crystal & space group & method & result \\
\hline
Ba2IrNbO6 & Fm-3m, No. 225 & r2SCAN & averaged Ba self-IFC 116 N/m; averaged Ir self-IFC 492 N/m; averaged Nb self-IFC 449 N/m; averaged O self-IFC 198 N/m \\
BaIn2 & P6/mmm, No. 191 & PBEsol & K_0 29 GPa \\
Yb2Sn & P63/mmc, No. 194 & r2SCAN & ε″ (interband, 0.5 eV) 40; ε″ (interband, 0.75 eV) 36; ε″ (interband, 1 eV) 23; ε″ (interband, 1.25 eV) 19; ε″ (interband, 1.5 eV) 16; ε″ (interband, 2 eV) 19 \\
Sr2PdPt3Bi4 & P-4m2, No. 115 & r2SCAN+rVV10 & mean Sr Bader volume 20.4 Å^3; mean Pd Bader volume 22.9 Å^3; mean Pt Bader volume 27.8 Å^3; mean Bi Bader volume 26.4 Å^3 \\